Simulation summary

compound  symmetry  method  second-order elastic constant C44 [GPa]  Poisson's ratio from the Hill-averaged bulk and shear moduli  polycrystalline longitudinal sound velocity [km s⁻¹]  polycrystalline shear wave velocity [km s⁻¹]  θ_D from elastic constants [K]
intermetallic TaMoRu₃Ag₃  P-6m2  PET-OMAD-S (machine-learned potential)  80.23  0.344  5.344  2.606  353.7